DFT results

| compound | symmetry | method | result |
|---|---|---|---|
| orthorhombic HfOTi2 | Cmmm, No. 65 | r2SCAN meta-GGA | unit cell volume 116.0 Å³; number of atoms in the cell 8; volume per atom 14.50 Å³ |
| tetragonal O5Sc2Sr2 | P4/mmm, No. 123 | r2SCAN meta-GGA | unit cell volume (Z = 1) 129.8 Å³ |